{"compound": "TiWCN", "space_group": "R3m", "method": "WC", "D(E) averaged from about 0.2 eV below to about 0.2 eV above EF [states/eV per atom]": 0.335, "average vF [10⁵ m/s]": 6.226}